Calculated properties

formula & space group & functional & result \\
\hline
Ge$_{5}$Te$_{6}$ & #12 & r2SCAN+rVV10 & elastic tensor component C$_{11}$ 73.2 GPa; elastic tensor component C$_{12}$ 30.0 GPa; elastic tensor component C$_{13}$ 39.3 GPa; elastic tensor component C$_{22}$ 61.1 GPa; elastic tensor component C$_{23}$ 30.5 GPa; elastic tensor component C$_{33}$ 64.9 GPa \\
C$_{11}$H$_{12}$ClFN$_{2}$O$_{2}$ & #2 & r2SCAN+rVV10 & elastic tensor component C$_{44}$ 5.3 GPa; elastic tensor component C$_{55}$ 10.2 GPa; elastic tensor component C$_{66}$ 6.6 GPa; elastic tensor component C$_{14}$ -0.3 GPa; elastic tensor component C$_{15}$ -1.1 GPa; elastic tensor component C$_{16}$ 1.4 GPa \\
triclinic AlTiO3 & P1, no. 1 & r2SCAN+U & elastic tensor component C$_{44}$ 102 GPa; elastic tensor component C$_{55}$ 121 GPa; elastic tensor component C$_{66}$ 123 GPa; elastic tensor component C$_{14}$ -1.7 GPa; elastic tensor component C$_{15}$ 22.9 GPa; elastic tensor component C$_{16}$ -10.1 GPa \\
Nb$_{2}$NiSe$_{6}$ & #12 & r2SCAN+rVV10 & elastic tensor component C$_{44}$ 20.1 GPa; elastic tensor component C$_{55}$ 13.3 GPa; elastic tensor component C$_{66}$ 9.6 GPa; elastic tensor component C$_{15}$ 3.9 GPa; elastic tensor component C$_{25}$ 2.0 GPa; elastic tensor component C$_{35}$ 11.3 GPa \\